Calculated properties

[r2SCAN with HSE06 band edges] MgPdPt2O6 (space group Cmmm), Li on Mg's site: transition level above valence band (0/-1) = 0.12 eV, transition level below conduction band (0/-1) = 2.05 eV
[r2SCAN+rVV10 with HSE06 band edges] AgMg2InSe4 (space group I-42m), interstitial H: transition level above valence band (+1/-1) = 1.60 eV, transition level below conduction band (+1/-1) = 0.61 eV
[DD-RSH-CAM] m-ZrO2, S-for-O substitution (S_{O}), site 4e at 0.43 0.17 0.66 (remark: further charges may be stable): transition level above valence band (+4/+2) = 2.27 eV, transition level below conduction band (+4/+2) = 3.90 eV, transition level above valence band (+2/0) = 2.70 eV, transition level below conduction band (+2/0) = 3.46 eV, transition level above valence band (0/-2) = 5.83 eV, transition level below conduction band (0/-2) = 0.33 eV
[DD-RSH-CAM] Sr2CN2Cl2 (space group C2/m, monoclinic), interstitial H atom (H_{i}): transition level above valence band (+1/-1) = 4.29 eV, transition level below conduction band (+1/-1) = 2.83 eV
[DD-RSH-CAM] KLiYF5 (space group P21/c), Y on Li's site: transition level above valence band (+2/+1) = 10.49 eV, transition level below conduction band (+2/+1) = 3.20 eV, transition level above valence band (+1/0) = 10.77 eV, transition level below conduction band (+1/0) = 2.91 eV, transition level above valence band (0/-1) = 12.03 eV, transition level below conduction band (0/-1) = 1.65 eV
[r2SCAN with HSE06 band edges] sphene (TiCaSiO5) (space group C2/c, monoclinic), P-for-Si substitution (P_{Si}) (remark: further charges may be stable): transition level above valence band (+1/0) = 3.90 eV, transition level below conduction band (+1/0) = 0.79 eV
[HSE06 hybrid DFT] W2InCuO8 (space group C2/c, monoclinic), Mg-for-Cu substitution (Mg_{Cu}) (remark: further charges may be stable): transition level above valence band (+1/0) = 1.61 eV, transition level below conduction band (+1/0) = 0.07 eV
[r2SCAN with HSE06 band edges] scheelite-type KIO4, O monovacancy (V_{O}) (remark: further charges may be stable): transition level above valence band (+1/0) = 1.24 eV, transition level below conduction band (+1/0) = 3.20 eV
[DD-RSH-CAM] orthorhombic ZnSiN2 (space group Pna21, orthorhombic), N antisite on the Zn site (N_{Zn}): transition level above valence band (+2/+1) = 1.27 eV, transition level below conduction band (+2/+1) = 4.22 eV, transition level above valence band (+1/0) = 2.29 eV, transition level below conduction band (+1/0) = 3.20 eV, transition level above valence band (0/-1) = 2.67 eV, transition level below conduction band (0/-1) = 2.82 eV
[PBE0] hexagonal La2O3 (space group P-3m1, trigonal), C-for-La substitution (C_{La}) (remark: C_La(-3) can rearrange into a lower defect; C_La can rearrange into a lower defect; the host may rearrange around C_La(-3)): transition level above valence band (+1/-3) = 4.42 eV
[HSE06 hybrid DFT] tri-α-PbO2-type Ta2ZnO6, Mn-for-Zn substitution (Mn_{Zn}) (remark: further charges may be stable): transition level above valence band (+3/+2) = 0.03 eV, transition level below conduction band (+3/+2) = 4.62 eV, transition level above valence band (+2/+1) = 1.49 eV, transition level below conduction band (+2/+1) = 3.16 eV, transition level above valence band (+1/0) = 2.14 eV, transition level below conduction band (+1/0) = 2.51 eV
[HSE06 hybrid DFT] GaInZnO4 (space group R3m, rhombohedral), Y-for-Zn substitution (Y_{Zn}) (remark: further charges may be stable): transition level above valence band (+1/0) = 3.00 eV, transition level below conduction band (+1/0) = 0.03 eV